HfSiC₂ (P3m1, No. 156), at 2 GPa by DFT (PBEsol) -> frequency of the lowest Γ-point optical mode (negative values denote imaginary frequencies) 160.4 cm^-1, mean κ_lat (T = 300 K) 40.75 W m⁻¹ K⁻¹, phonon thermal conductivity κ_ph in the plane normal to c at 300 K 48.59 W m⁻¹ K⁻¹, c-axis lattice thermal conductivity at 300 K 25.06 W m⁻¹ K⁻¹, average lattice thermal conductivity of the isotopically pure crystal at 300 K 41.81 W m⁻¹ K⁻¹
hexagonal close-packed lutetium, +1% uniaxial strain along [0001] by PET-OMAD-S (machine-learned potential) -> frequency of the lowest Γ-point optical mode (negative values denote imaginary frequencies) 64.30 cm^-1